Cu2Sn in P4/nmm; PET-OMat-S (machine-learned potential); conventional cell volume 96.95 Å³; number of atoms in the cell 6
C2SiTi in P63mc; PBEsol; conventional cell volume (8 atoms) 93.39 Å³
COTi2 in I41/amd; HISS; conventional cell volume (Z = 4) 156.1 Å³
CuInSTe in I212121; optPBE-vdW; conventional cell volume 427.9 Å³; number of atoms in the cell 16; volume per atom 26.74 Å³